compound  symmetry  functional  remark  result
CuU3O10  P-1  r2SCAN+U  -  Neel temperature 9.3 K; mean field temperature 19 K; Curie Weiss temperature 7.2 K; magnon bandwidth 16 meV; fastest magnon speed 5.2 km/s; slowest magnon speed 0.32 km/s
Ag9BaIn2  R-3m, no. 166  r²SCAN  -  volume 21.1 Å³/atom
C32H30Si2  P-1, no. 2  r2SCAN+rVV10 shifted to the HSE06 gap  -  calculated onset above band gap 0.10 eV; direct absorption at 589 nm 0.39 per μm; efficiency of an ideal solar cell 0.5 μm thick by direct absorption 19.7 %
AgGeInSe4  I-4, no. 82  r2SCAN and r2SCAN+rVV10  signs depend on the cell's orientation  electrons' part of the Pockels coefficient (r41) -3.94 pm/V; electrons' part of the Pockels coefficient (r63) -3.93 pm/V; electrons' part of the Pockels coefficient (r51) 2.53 pm/V; electrons' part of the Pockels coefficient (r13) 2.53 pm/V
AlGaZn3  P63mc, no. 186  r²SCAN  -  plasma frequency 9.03 eV; rms Fermi velocity 13.0 ×10⁵ m/s; resistivity times mean free path 8.28 ×10⁻¹⁶ Ω m²; lowest plasma frequency 8.72 eV; highest plasma frequency 9.61 eV; resistivity times mean free path along best axis 8.13 ×10⁻¹⁶ Ω m²
AuGe3La5  P-62m, no. 189  r²SCAN  -  electrons per atom (filled shells, La 5d) 2.1; band centre from the Fermi level (filled shells, La 5d) -1.94 eV; electrons per atom (filled shells, La 4f) 0.2; band centre from the Fermi level (filled shells, La 4f) -1.44 eV; electrons per atom (filled shells, Au 5d) 9.6; band centre from the Fermi level (filled shells, Au 5d) -5.10 eV
AlB4P5  R3m, no. 160  AM05  -  calculated band gap 0.00 eV
AgIn4Ni  P4/mmm, no. 123  PBEsol  -  formation energy -0.09 eV/atom